We ran r²SCAN+U on Sr2FeMoO6 [C2/m] and found that its imaginary part of the interband dielectric function at 3 eV is 1.2 and its imaginary part of the interband dielectric function at 5 eV is 4.2.